Calculated properties

| Crystal | Space group | Method | Result |
|---|---|---|---|
| Cu₂Rh₄Sc₂B | I4/mmm | SevenNet-0 (machine-learned potential) | cell volume 254.3 Å³; number of formula units Z 2 |
| GaAlSb₂O₈ | P2 | PBEsol | volume of the unit cell 125.1 Å³; number of atoms in the cell 12; volume per atom 10.43 Å³ |
| Mo4PoTe7 | P-3m1 | r2SCAN+rVV10 | unit-cell volume (Z = 2) 625.4 Å³ |
| Mn2GeBr6 | P-31c | rev-vdW-DF2 | volume of the conventional unit cell 492.5 Å³; number of formula units Z 2 |
| ZrSe2 | I41/amd | MACE-MPA-0 (machine-learned potential) | volume of the conventional unit cell 331.1 Å³; number of formula units Z 4 |
| alpha-Al₁₁La₃ | - | PBE | cell volume V (28 atoms) 592.2 Å³; volume per atom 21.15 Å³ |
| BaPbRuGe2 | I4mm | SevenNet-l3i5 (machine-learned potential) | volume of the unit cell 247.1 Å³; number of atoms in the cell 10; volume per atom 24.71 Å³ |
| Al₂S₂Te | I4₁md | PET-OMat-S (machine-learned potential) | unit cell volume (20 atoms) 525.7 Å³ |
| BiAsS₃ | Pnma | PBEsol | volume of the unit cell (20 atoms) 451.5 Å³; volume per atom 22.58 Å³ |
| MoTa₅ | P-3m1 | PBEsol | cell volume 103.2 Å³; number of formula units Z 1 |
| Ga₂PN | P-4m2 | PBEsol | volume of the conventional unit cell (4 atoms) 63.29 Å³ |
| AlAu₃ | P4/mmm | HSE06 | unit cell volume (4 atoms) 67.48 Å³ |
| LiNbO3-type zinc metastannate | R3c | PBE | unit cell volume (hexagonal axes, 30 atoms) 357.4 Å³; volume per atom 11.91 Å³ |
| Hf3Zr3C4 | P3m1 | MACE-MPA-0 (machine-learned potential) | volume of the conventional unit cell 155.8 Å³; number of formula units Z 1 |
| Hg₄BeTe₅ | I-4 | HSE06 | unit-cell volume 643.6 Å³; number of atoms in the cell 20 |
| ZnPb₂SeS₂ | C2/c | vdW-DF-cx | cell volume V 571.7 Å³; number of formula units Z 4; volume per atom 23.82 Å³ |
| CaYCuSi3 | Fmmm | r2SCAN | unit cell volume (48 atoms) 929.3 Å³ |
| Ni₄ScP₂ | P4₂/mnm | r2SCAN | volume of the conventional unit cell (Z = 2) 168.0 Å³ |
| HgGeTeO₆ | P312 | r2SCAN-L | conventional cell volume (Z = 1) 113.4 Å³ |
| KTlH2F4 | I422 | B3LYP | unit cell volume 248.9 Å³; number of formula units Z 2; volume per atom 15.56 Å³ |
| TaTiSi | Cmcm | PBEsol | cell volume V 186.2 Å³; number of atoms in the cell 12 |
| rhombohedral bismuth triselenide | - | PBE+D3(BJ) | volume of the unit cell (hexagonal axes, Z = 3) 421.4 Å³ |
| Ag₂RbSbS₄ | P3₂21 | PBEsol | unit cell volume 622.1 Å³; number of atoms in the cell 24; volume per atom 25.92 Å³ |
| rock-salt LaSe | Fm-3m | PBE | volume of the unit cell 227.4 Å³; number of formula units Z 4; volume per atom 28.42 Å³ |